{"formula": "hafnon (hafnium(IV) silicate)", "case": "n-type carriers", "xc": "PBEsol on HSE06 bands", "300 K effective mass for conductivity in the a direction [m₀]": 1.5, "conductivity effective mass along the c axis at 300 K [m₀]": 12}